Simulation summary

When a neutral Y-on-Al antisite (site 1 of 3) in LaY2Al9 in C2/m (supercell size: 36 atoms) is calculated with r2SCAN, the density of states within about 0.4 eV of the Fermi level is 0.515 states/eV per atom.